| Formula | Case | Theory | Result |
|---|---|---|---|
| diamond cubic Si | Sb-Sn pair (Sb_Si–Sn_Si) | hybrid DFT (HSE06) | complex binding energy (Fermi level at the valence band maximum, > 0 is attractive) 0.01 eV; complex binding energy (Fermi level in the middle of the gap, > 0 is attractive) 0.01 eV; complex binding energy (Fermi level at the conduction band minimum, > 0 is attractive) 0.01 eV; complex binding energy (neutral pair from neutral constituents, > 0 is attractive) 0.01 eV |
| ferroelectric orthorhombic HfO2 | Sr-Zr pair (Sr_Hf–Zr_Hf) | PBE0 | complex binding energy (Sr_Hf⁰ + Zr_Hf⁰ → (Sr_Hf–Zr_Hf)⁰, > 0 is attractive) 0.04 eV; complex binding energy (Sr_Hf²⁻ + Zr_Hf⁰ → (Sr_Hf–Zr_Hf)²⁻, > 0 is attractive) 0.02 eV |